Simulation summary

We ran r2SCAN on TlAu₂InTe₄ (I222, #23) and found that its magnetic moment is 0.00 Bohr magnetons per atom.